Simulation summary

Formula  Symmetry  Method  Result
rhombohedral GeH  R-3m, #166  SevenNet-l3i5+D3(BJ) (machine-learned potential)  cell volume (hexagonal axes, Z = 6) 184.4 Å³
trigonal YSc5N6  P-3m1, #164  r2SCAN+SOC  unit cell volume 142.9 Å³; number of atoms in the cell 12; volume per atom 11.91 Å³
rhombohedral La2FeTe  R-3m, #166  hybrid DFT (HSE06)  cell volume (hexagonal axes, 12 atoms) 387.4 Å³
Ge3Si7  Cm  PET-OMAD-S (machine-learned potential)  volume of the conventional unit cell 414.6 Å³; number of formula units Z 2; volume per atom 20.73 Å³
orthorhombic Y3Fe2Ge3  Cmcm, #63  DFT (r2SCAN)  cell volume 634.9 Å³; number of atoms in the cell 32
monoclinic GaAlC2H6Te2  P2, #3  DFT (r2SCAN)  unit cell volume 401.3 Å³; number of atoms in the cell 24; volume per atom 16.72 Å³
orthorhombic Rb2MoO4  Pnma, #62  hybrid DFT (HSE06)  unit cell volume 604.8 Å³; number of atoms in the cell 28
YC4  Cmcm  DFT (r2SCAN)  unit cell volume 238.8 Å³; number of formula units Z 4
Ni4Te3SO4  I4mm  DFT (PBEsol)  unit-cell volume 390.0 Å³; number of formula units Z 2
B2 TiPt  -  DFT (PBE)  conventional cell volume (2 atoms) 32.12 Å³; volume per atom 16.06 Å³
tetragonal Au2ZnSiTe4  I-4, #82  optB88-vdW  unit cell volume 491.0 Å³; number of formula units Z 2
triclinic TlMnIn2O6  P1, #1  r2SCAN+U  volume of the unit cell (10 atoms) 125.6 Å³
tetragonal LaNi2Ge2  I4/mmm, #139  DFT (r2SCAN)  unit cell volume (Z = 2) 173.2 Å³
antiperovskite Na3SeH  -  DFT (PBEsol)  unit cell volume 91.05 Å³; number of formula units Z 1; volume per atom 18.21 Å³
cubic Mo3Be  Pm-3n, #223  DFT (PBE)  unit-cell volume (8 atoms) 113.3 Å³; volume per atom 14.16 Å³
beta-cristobalite SiO2  I-42d, #122  rev-vdW-DF2  unit cell volume (12 atoms) 175.7 Å³